r²SCAN run on Ag1 In2 S4 (Fd-3m, cubic) finished: sulfur electric field gradient (EFG) asymmetry parameter = 0.00, S quadrupolar coupling magnitude = 2.60 MHz, highest NQR transition frequency for S = 1.30 MHz
r²SCAN run on ordered Ba0.25Sr0.75Ag (Im-3m, cubic) finished: silver electric field gradient (EFG) asymmetry parameter = 0.00
r²SCAN run on Ge1 Ir1 Y1 (P-62m, hexagonal) finished: yttrium electric field gradient (EFG) asymmetry parameter = 0.96
r²SCAN run on Fe5 Ir6 Rh1 (Cmmm, orthorhombic) finished: rhodium electric field gradient (EFG) asymmetry parameter = 0.99
r²SCAN run on luzonite-type In0.25Ga0.75P (P-43m, cubic) finished: phosphorus electric field gradient (EFG) asymmetry parameter = 0.00
r²SCAN run on Hf4 Ir1 Ni1 (I422, tetragonal) finished: hafnium electric field gradient (EFG) asymmetry parameter = 0.90, electric field gradient V_zz at Ni = -0.03 ×10²¹ V/m²
r²SCAN run on La4RhAu (P4/mcc) finished: lanthanum electric field gradient (EFG) asymmetry parameter = 0.53, rhodium electric field gradient (EFG) asymmetry parameter = 0.00
r²SCAN run on Ir3 Rh3 Zr2 (Pmmm, orthorhombic) finished: zirconium electric field gradient (EFG) asymmetry parameter = 1, Zr quadrupolar coupling magnitude = 5.44 MHz, highest NQR transition frequency for Zr = 1.44 MHz
r²SCAN run on Ag1 Hf1 Pt2 (P4/mmm, tetragonal) finished: hafnium electric field gradient (EFG) asymmetry parameter = 0.00, electric field gradient V_zz at Ag = 9.60 ×10²¹ V/m², silver electric field gradient (EFG) asymmetry parameter = 0.00
r²SCAN run on Ag1 B2 K1 Pt6 (P6/mmm, hexagonal) finished: boron electric field gradient (EFG) asymmetry parameter = 0.00
r2SCAN+rVV10 run on Cs2LiAmAt6 (Fm-3m) finished: astatine electric field gradient (EFG) asymmetry parameter = 0.14
r²SCAN run on Ir1 Si1 Zr2 (Amm2, orthorhombic) finished: silicon electric field gradient (EFG) asymmetry parameter = 0.10
r²SCAN run on CsMnCr(CN)6 (F-43m) finished: nitrogen electric field gradient (EFG) asymmetry parameter = 0.10, N quadrupolar coupling magnitude = 3.52 MHz, highest NQR transition frequency for N = 2.73 MHz
r²SCAN run on ScZnGa2 (P4/mmm) finished: gallium electric field gradient (EFG) asymmetry parameter = 0.28, Ga quadrupolar coupling magnitude = 28.3 MHz, highest NQR transition frequency for Ga = 14.3 MHz
r2SCAN+rVV10 run on Sr2As (I4/mmm) finished: arsenic electric field gradient (EFG) asymmetry parameter = 0.00
r2SCAN+rVV10 run on Be1 Hg4 Se5 (I-4, tetragonal) finished: beryllium electric field gradient (EFG) asymmetry parameter = 0.00, Be quadrupolar coupling magnitude = 0.024 MHz, highest NQR transition frequency for Be = 0.012 MHz
r2SCAN+rVV10 run on Br6 Ga1 Hf1 Li1 (P-31c, trigonal) finished: hafnium electric field gradient (EFG) asymmetry parameter = 0.00, Hf quadrupolar coupling magnitude = 30.6 MHz, highest NQR transition frequency for Hf = 6.56 MHz, electric field gradient V_zz at Br = 15.3 ×10²¹ V/m², bromine electric field gradient (EFG) asymmetry parameter = 0.53, Br quadrupolar coupling magnitude = 114 MHz
r²SCAN run on HfRhIrGa (I-4m2) finished: hafnium electric field gradient (EFG) asymmetry parameter = 0.00, electric field gradient V_zz at Rh = 2.89 ×10²¹ V/m², rhodium electric field gradient (EFG) asymmetry parameter = 0.00
r²SCAN run on Hf1 Ir2 Yb1 (P4/mmm, tetragonal) finished: hafnium electric field gradient (EFG) asymmetry parameter = 0.00
r²SCAN run on Ba4SrCa5 (P4/mmm) finished: strontium electric field gradient (EFG) asymmetry parameter = 0.00
r²SCAN run on Hf2Au (I4/mmm) finished: hafnium electric field gradient (EFG) asymmetry parameter = 0.00
r²SCAN run on KLi3Pa4S12 (Im-3) finished: protactinium electric field gradient (EFG) asymmetry parameter = 0.00, electric field gradient V_zz at S = 0.26 ×10²¹ V/m², sulfur electric field gradient (EFG) asymmetry parameter = 0.31, S quadrupolar coupling magnitude = 0.444 MHz, highest NQR transition frequency for S = 0.226 MHz
r²SCAN run on Ge2 La1 Pt1 Ru1 (P4/nmm, tetragonal) finished: lanthanum electric field gradient (EFG) asymmetry parameter = 0.00, electric field gradient V_zz at Ru = 9.12 ×10²¹ V/m², ruthenium electric field gradient (EFG) asymmetry parameter = 0.00
r²SCAN run on Ga3 Ir1 Ta2 (P63/mmc, hexagonal) finished: tantalum electric field gradient (EFG) asymmetry parameter = 0.00, electric field gradient V_zz at Ga = -5.01 ×10²¹ V/m², gallium electric field gradient (EFG) asymmetry parameter = 0.57
r²SCAN run on Ir4 Ni1 Rh4 (I4/mmm, tetragonal) finished: nickel electric field gradient (EFG) asymmetry parameter = 0.00, electric field gradient V_zz at Rh = 1.64 ×10²¹ V/m², rhodium electric field gradient (EFG) asymmetry parameter = 0.37
r²SCAN run on La1 Pd4 Pt2 (I4/mmm, tetragonal) finished: lanthanum electric field gradient (EFG) asymmetry parameter = 0.00, electric field gradient V_zz at Pd = 9.66 ×10²¹ V/m², palladium electric field gradient (EFG) asymmetry parameter = 0.56
r2SCAN+rVV10 run on Bi2 S4 Sn3 Te2 (R-3m, rhombohedral) finished: bismuth electric field gradient (EFG) asymmetry parameter = 0.00, electric field gradient V_zz at Te = 2.66 ×10²¹ V/m², tellurium electric field gradient (EFG) asymmetry parameter = 0.00
r²SCAN run on B1 Ir2 Rh4 Zr2 (I4/mmm, tetragonal) finished: boron electric field gradient (EFG) asymmetry parameter = 0.00, B quadrupolar coupling magnitude = 0.410 MHz, highest NQR transition frequency for B = 0.205 MHz
r²SCAN run on Ba1 Ca2 Cu1 (P4/mmm, tetragonal) finished: copper electric field gradient (EFG) asymmetry parameter = 0.00